DFT results

Calculations on the Au-Ag compound Au7Ag (space group Fm-3m, cubic) with r²SCAN yield a formation energy of -0.03 eV/atom.